First-principles data

* Pnma SrNbO3(010) on top of Pnnm Bi2O2S(110): r2SCAN+rVV10 (remark: this method failed a lab check: work of separation) work of separation 1.66 J/m²
* CoAl(110) on top of FeB-structured ZrSi(210): r2SCAN+rVV10 work of separation 3.06 J/m², work of adhesion (at most twice the metal's surface energy) 3.06 J/m², contact angle 82 degrees, spacing 1.90 Å
* P21/c Pd7Se2(100) on Pm-3m NdCd(111): r2SCAN+rVV10 work of separation 3.74 J/m², shortest distance across 2.70 Å, contact potential 2.43 eV
* Im-3m W(110) on top of P4/mmm MnGa(101), coincidence cell 2: r2SCAN+rVV10 work of separation 4.12 J/m², shortest distance across 2.59 Å, contact potential 0.367 eV
* R3m NiS(11-20) on P-3m1 MgCl2(0001): r2SCAN+rVV10 (remark: this method failed a lab check: work of separation) work of separation 0.232 J/m²
* P4/mmm NbRu(101) on top of Pnma GeS(100): r2SCAN+rVV10 (remark: this method failed a lab check: work of separation) work of separation 2.14 J/m²
* Fm-3m Rh(111) on P-1 In4Sn3O12(001): r2SCAN+rVV10 (remark: this method failed a lab check: work of separation) work of separation 2.04 J/m²
* P63/mmc PdTe(10-10) on top of P21/c La2Si2O7(001): r2SCAN+rVV10 (remark: this method failed a lab check: work of separation) work of separation 0.522 J/m²